Simulation summary

Task: estimate the DFT-r2SCAN result for PtIrTiMg [F-43m].
Answer: states at the Fermi level per eV per atom of its element (Ti 3d) 0.82, states at the Fermi level per eV per atom of its element (Ir 5d) 0.65 and states at the Fermi level per eV per atom of its element (Pt 5d) 0.58

Q: What does DFT-r2SCAN give for In₂Au₂Ac [I4/mmm]?
A: The states at the Fermi level per eV per atom of its element (Ac 6d) is 0.71, the states at the Fermi level per eV per atom of its element (Ac 5f) is 0.10, the states at the Fermi level per eV per atom of its element (Au 5d) is 0.084, the states at the Fermi level per eV per atom of its element (In 5s) is 0.045 and the states at the Fermi level per eV per atom of its element (In 5p) is 0.45.

Task: estimate the DFT-r2SCAN result for Al₃Au₄CaSr₂ [P-4m2].
Answer: states at the Fermi level per eV per atom of its element (Sr 4d) 0.60, states at the Fermi level per eV per atom of its element (Ca 3d) 0.47, states at the Fermi level per eV per atom of its element (Au 5d) 0.088 and states at the Fermi level per eV per atom of its element (Al 3p) 0.72

Task: estimate the DFT-r2SCAN result for Ru₄Ta₃Mg [I4/mmm].
Answer: states at the Fermi level per eV per atom of its element (Ta 5d) 0.45 and states at the Fermi level per eV per atom of its element (Ru 4d) 0.49